{"formula": "LaRhIrAs₂", "sg": "P4/nmm", "xc": "r2SCAN", "magnetization M [Bohr magnetons per atom]": 0.0}
{"formula": "AgCuHgSiS₄", "sg": "Pc", "xc": "r2SCAN", "magnetization M [Bohr magnetons per atom]": 0.0}
{"formula": "ZrZnGa₂", "sg": "P4₂/mmc", "xc": "r2SCAN", "magnetization M [Bohr magnetons per atom]": 0.0}
{"formula": "LaIrBiO6", "sg": "P-31c", "case": "on the lattice of LaIrSbO6", "xc": "PBEsol", "magnetization M [Bohr magnetons per atom]": 0.1}
{"formula": "ZrTeSe", "sg": "P21/m", "xc": "HSE06", "magnetization M [Bohr magnetons per atom]": 0.0}
{"formula": "MnTi2Te4", "sg": "C2/m", "xc": "r2SCAN", "magnetization M [Bohr magnetons per atom]": 0.4}
{"formula": "CuHgH2F8", "sg": "P-1", "xc": "r²SCAN+rVV10", "magnetization M [Bohr magnetons per atom]": 0.0}
{"formula": "niobium dioxide (NbO₂)", "sg": "I4₁/amd", "xc": "r²SCAN+rVV10", "magnetization M [Bohr magnetons per atom]": 0.0}
{"formula": "Bi₂Cu(SeO₃)₄", "sg": "P2₁/c", "xc": "r²SCAN+U", "magnetization M [Bohr magnetons per atom]": 0.1}
{"formula": "Mg₂PbMnO₆", "sg": "R3", "xc": "PBEsol+U", "magnetization M [Bohr magnetons per atom]": 0.3}
{"formula": "CaAs2O6", "sg": "P-31m", "xc": "r2SCAN", "magnetization M [Bohr magnetons per atom]": 0.0}
{"formula": "MoO2F", "sg": "P3121", "xc": "r²SCAN+rVV10", "magnetization M [Bohr magnetons per atom]": 0.0}
{"formula": "full-Heusler Rh₂MnSn", "xc": "PBEsol", "remark": "in its own antiferromagnetic order", "magnetization M [Bohr magnetons per atom]": 0.0, "measured": "saturation moment per atom = 0.775 μB (L2_1)"}
{"formula": "Ca₂LaMn₂O₇", "sg": "Cmcm", "xc": "r2SCAN", "magnetization M [Bohr magnetons per atom]": 0.0}
{"formula": "TaIr12In3B2", "sg": "P-4m2", "xc": "r2SCAN", "magnetization M [Bohr magnetons per atom]": 0.0}
{"formula": "Ni₂Rh₆Pt", "sg": "C2/m", "xc": "r2SCAN", "magnetization M [Bohr magnetons per atom]": 0.5}
{"formula": "stannite-type CuMn₂InSe₄", "sg": "I-42m", "xc": "PBEsol+U", "magnetization M [Bohr magnetons per atom]": 0.0}
{"formula": "Y₂FePt₄Ge₃", "sg": "P-4m2", "xc": "r2SCAN", "magnetization M [Bohr magnetons per atom]": 0.0}
{"formula": "MnBeZn₂O₄", "sg": "I-42m", "case": "-0.8% [110] uniaxial strain", "xc": "HSE06", "magnetization M [Bohr magnetons per atom]": 0.6}
{"formula": "La4SnCSb", "sg": "Cmcm", "xc": "r2SCAN", "magnetization M [Bohr magnetons per atom]": 0.1}
{"formula": "ZnSnSe3", "sg": "P2221", "xc": "r²SCAN+rVV10", "magnetization M [Bohr magnetons per atom]": 0.0}
{"formula": "RuSbTe4", "sg": "P21/c", "xc": "r²SCAN+rVV10", "magnetization M [Bohr magnetons per atom]": 0.0}
{"formula": "NaCl-type PaAs", "xc": "r²SCAN+rVV10", "magnetization M [Bohr magnetons per atom]": 0.0}
{"formula": "KNaNpBr₆", "sg": "P-31c", "xc": "r²SCAN+rVV10", "magnetization M [Bohr magnetons per atom]": 0.3}
{"formula": "Ag2CrInO4", "sg": "C2/m", "xc": "HSE06", "remark": "not the ground state", "magnetization M [Bohr magnetons per atom]": 0.0}
{"formula": "ScInS₃", "sg": "R3m", "xc": "r²SCAN+rVV10", "magnetization M [Bohr magnetons per atom]": 0.0}
{"formula": "Na₂NiO₂", "sg": "P-3m1", "xc": "HSE06", "magnetization M [Bohr magnetons per atom]": 0.3}
{"formula": "Ag₃Mn₃TiS₈", "sg": "R-3m", "xc": "r2SCAN", "magnetization M [Bohr magnetons per atom]": 0.8}
{"formula": "TaCoRuSn", "sg": "F-43m", "xc": "r2SCAN", "magnetization M [Bohr magnetons per atom]": 0.5}
{"formula": "Zr₂GeSiSe₂", "sg": "Immm", "xc": "r2SCAN", "magnetization M [Bohr magnetons per atom]": 0.0}
{"formula": "manganic sulfate (Mn₂(SO₄)₃)", "sg": "P2₁/c", "xc": "r²SCAN+U", "magnetization M [Bohr magnetons per atom]": 0.5}
{"formula": "LaCoGe₃", "sg": "Cmmm", "xc": "r2SCAN", "magnetization M [Bohr magnetons per atom]": 0.1}